Calculated properties

| compound | theory | remark | log10 of F's tracer diffusion coefficient (or its upper limit) at 800 K in the perfect crystal, in dynamics under a potential corrected by DFT [cm²/s] | log ionic conductivity of F (or its upper limit) at 800 K in the perfect crystal [log₁₀ of S/cm] |
|---|---|---|---|---|
| orthorhombic BiF3 | PET-MAD corrected by r²SCAN, by classical dynamics | an upper limit | -8.64 | -3.57 |